Calculated properties

With HSE, we obtain for Ba7Sn(BO3)6 (space group R-3) a calculated Eg^dir of 5.50 eV, a calculated band-gap energy (incl. SOC) of 5.43 eV and a calculated SOC-corrected minimum direct gap of 5.50 eV. With HSE, we obtain for trigonal CaVTeO6 (space group P-31c) a calculated Eg^dir of 2.99 eV and a calculated band-gap energy (incl. SOC) of 2.89 eV. With HSE, we obtain for hexagonal Li8CrS6 (space group P63cm) a calculated Eg^dir of 2.32 eV. With HSE, we obtain for tetragonal Ga2GeTe (space group I-42d) a calculated Eg^dir of 0.96 eV, a mass per unit volume of 5.27 g/cm^3 and an energy relative to competing phases of -18 meV/atom. Calculations on Ce2O(CN2)2 (space group C2/c) with HSE yield a calculated Eg^dir of 3.66 eV. With HSE06+D3, we obtain for monoclinic Mg2GeS3 (space group P21/m) a calculated Eg^dir of 0.77 eV, a mass per unit volume of 3.44 g/cm^3 and an energy relative to competing phases of 68 meV/atom. Calculations on trigonal Cs3Ag2NpBr9 (space group P-3m1) with HSE yield a calculated Eg^dir of 1.32 eV. Calculations on PbFCl-type ZrOS with HSE yield a calculated Eg^dir of 1.60 eV, a calculated band-gap energy (incl. SOC) of 1.55 eV, a mass per unit volume of 5.68 g/cm^3 and an energy relative to competing phases of 27 meV/atom. Measurements on ZrOS (phase not stated) find a density of 4.87 g/cm³. Calculations on RbMnCl3·2H2O (space group P-1) with r2SCAN+U yield a calculated Eg^dir of 4.61 eV. Calculations on monoclinic Ca2AcPaP4 (space group P2/m) with HSE yield a calculated Eg^dir of 0.92 eV, a calculated band-gap energy (incl. SOC) of 0.70 eV and a calculated SOC-corrected minimum direct gap of 0.81 eV. Calculations on monoclinic LiV2O2(BO3) (space group P21/c) with r2SCAN+U yield a calculated Eg^dir of 1.16 eV. Calculations on trigonal Ba3Pb2ThO9 (space group P-3m1) with HSE yield a calculated Eg^dir of 2.10 eV, a calculated band-gap energy (incl. SOC) of 1.86 eV and a calculated SOC-corrected minimum direct gap of 1.88 eV. With HSE, we obtain for tetragonal Ca3BN3 (space group P4/mmm) a calculated Eg^dir of 1.42 eV, a mass per unit volume of 2.80 g/cm^3 and an energy relative to competing phases of -41 meV/atom. Calculations on monoclinic Cs2RbSbBr6 (space group P21/c) with r2SCAN+rVV10 yield a calculated Eg^dir of 3.28 eV and a calculated band-gap energy (incl. SOC) of 3.02 eV. Calculations on orthorhombic K3Y(BO3)2 (space group Pnnm) with HSE yield a calculated Eg^dir of 4.87 eV and a calculated band-gap energy (incl. SOC) of 4.87 eV. Calculations on NpCl4 (space group I41/amd) with r2SCAN+U yield a calculated Eg^dir of 1.64 eV and a calculated band-gap energy (incl. SOC) of 1.58 eV. Calculations on monoclinic CaHAsO4·2H2O (space group Cc) with r2SCAN+rVV10 yield a calculated Eg^dir of 5.02 eV. With HSE, we obtain for rhombohedral Hf(SeO3)2 (space group R3) a calculated Eg^dir of 5.74 eV, a calculated band-gap energy (incl. SOC) of 5.14 eV and a calculated SOC-corrected minimum direct gap of 5.62 eV. With HSE, we obtain for NaFePO4 (space group Pnma) a calculated Eg^dir of 4.08 eV. Calculations on orthorhombic Sb2S3 with r2SCAN0 yield a calculated Eg^dir of 2.84 eV. Experimentally, it has a smallest direct gap of 1.72 eV (single crystal, optical absorption). With GW (G0W0@r2SCAN), we obtain for SnP2O6F2 (space group P-3) a calculated Eg^dir of 8.71 eV, a Z(VBM) of 0.81, a CBM quasiparticle weight Z of 0.86, a calculated band-gap energy (incl. SOC) of 8.40 eV and a calculated SOC-corrected minimum direct gap of 8.71 eV. Calculations on trigonal TlPu2Cl6 (space group P-31m) with HSE yield a calculated Eg^dir of 0.58 eV. With r2SCANh, we obtain for rhombohedral LiFeS2 (space group R3m) a calculated Eg^dir of 1.75 eV, a mass per unit volume of 2.64 g/cm^3 and an energy relative to competing phases of 118 meV/atom. With HSE, we obtain for monoclinic CsLuP2O7 (space group P21/c) a calculated Eg^dir of 7.01 eV and a calculated band-gap energy (incl. SOC) of 6.92 eV. Calculations on cubic Y2Ru2O7 (space group Fd-3m) with HSE yield a calculated Eg^dir of 1.79 eV. Calculations on orthorhombic CaYAuSe3 (space group Cmcm) with HSE yield a calculated Eg^dir of 1.92 eV, a calculated band-gap energy (incl. SOC) of 1.84 eV and a calculated SOC-corrected minimum direct gap of 1.84 eV. With HSE, we obtain for rhombohedral TlNdS2 (space group R-3m) (remark: 4f levels left out) a calculated Eg^dir of 3.00 eV, a calculated band-gap energy (incl. SOC) of 2.15 eV and a calculated SOC-corrected minimum direct gap of 2.98 eV. With HSE, we obtain for orthorhombic BeVS3 (space group Cmc21) a calculated Eg^dir of 1.59 eV. With HSE, we obtain for ZnAl2Cl8 (space group C2/m) a calculated Eg^dir of 5.82 eV and a calculated band-gap energy (incl. SOC) of 5.82 eV. Calculations on orthorhombic SrCaZnSbP (space group Cmc21) with HSE yield a calculated Eg^dir of 1.38 eV, a calculated band-gap energy (incl. SOC) of 0.61 eV and a calculated SOC-corrected minimum direct gap of 1.34 eV. With HSE, we obtain for rhombohedral CsAg2BiCl6 (space group R3) a calculated Eg^dir of 3.86 eV, a calculated band-gap energy (incl. SOC) of 2.87 eV and a calculated SOC-corrected minimum direct gap of 2.89 eV. With HSE, we obtain for rhombohedral Mg2ScCr3S8 (space group R-3m) a calculated Eg^dir of 2.89 eV.